Calculated properties

formula & symmetry & system & theory & remark & result \\
\hline
Pb4SSeTe2 & I4/mmm & - & HSE06 & - & volume per atom 31 Å³/atom \\
Y$_{12}$Fe$_{6}$Ga intermetallic & Im-3, #204 & - & r2SCAN & metallic, and in good metals electrons carry most of the heat & B/G 1.99; longitudinal sound velocity v$_{L}$ 4.16 km s⁻¹; shear wave velocity 2.28 km s⁻¹; average acoustic velocity 2.54 km s⁻¹; θ$_{Debye}$ 260 K; minimum phonon thermal conductivity 0.57 W/m·K \\
titanium oxide Ti$_{8}$O$_{13}$ & R-3, #148 & - & GW (G₀W₀@r2SCAN) & - & calculated bandgap 0.5 eV \\
CaFe2O4-type NaRh$_{2}$O$_{4}$ & - & - & r2SCAN & - & CIE L* 58; CIELAB red-green coordinate a* -4; b* (CIELAB color) -6; C* 7 \\
barium vanadium oxide BaV$_{8}$O$_{21}$ & P-1, #2 & interstitial H atom & r2SCAN with HSE06 band edges & - & E$_{c}$ − ε(+1/0) 0.05 eV \\
MgHg2Te3 & Cmc21 & - & r2SCAN+rVV10 & - & formation energy relative to the convex hull 18 meV per atom; cohesive energy E$_{c}$ 2.23 eV per atom; D$_{calc}$ 6.53 g/cm^3; heat of formation with spin-orbit effects included -0.440 eV per atom \\
Ti2GaC & R3m & - & PET-MAD-S 1.6 (machine-learned potential) & - & lowest zone-center optical phonon frequency (negative if imaginary) 117.3 cm⁻¹ \\
BaSrNF & R3m, #160 & valence-band holes & HSE06 + SOC & The holes are so heavy that they may hop rather than move in bands, which the calculation assumes & (PF/τ)_max (300 K) 19 ×10¹⁰ W/(m K² s); (PF/τ)_max (600 K) 17 ×10¹⁰ W/(m K² s); (PF/τ)_max (900 K) 16 ×10¹⁰ W/(m K² s) \\
Si-I & - & substitutional Te dopant adjacent to a substitutional C dopant & HSE06 & - & net magnetic moment of the defect with charge +1 1 μB; net magnetic moment of the defect with charge 0 0 μB \\
CaFeP$_{2}$O$_{7}$ & P-1, #2 & - & r2SCAN+U & - & largest sphere-integrated spin magnetisation 3.42 μB \\
YMg$_{2}$Pt intermetallic & Cmcm, #63 & - & r2SCAN & - & Fermi-level DOS projected onto Y 4d orbitals (per eV per Y atom) 0.95; Fermi-level DOS projected onto Pt 5d orbitals (per eV per Pt atom) 0.15 \\
SrMgCu$_{2}$Hg$_{2}$ intermetallic & P-3m1, #164 & - & HSE12s & without LO-TO splitting & top zone-centre optical mode 189 cm⁻¹ \\
rubidium barium iron chloride RbBaFe$_{2}$Cl$_{8}$ & C2/m, #12 & - & HSE06 & - & calculated bandgap 0.0 eV \\
Mo$_{0.25}$W$_{0.75}$Te$_{2}$/MoSe$_{2}$ bilayer & - & - & r2SCAN+rVV10 with HSE06 band edges & this method failed a lab check: barrier for holes & VBO (MoSe$_{2}$ − Mo$_{0.25}$W$_{0.75}$Te$_{2}$) -0.727 eV \\
nickel hafnium nitride NiHf$_{2}$N$_{2}$ & I4/mmm, #139 & - & r2SCAN & - & N(E$_{F}$) 0.33 per eV per atom \\
CoNi$_{3}$Si$_{6}$P$_{2}$ & R-3m, #166 & (02-21)-oriented surface, no spin & r2SCAN & - & work function 4.8 eV \\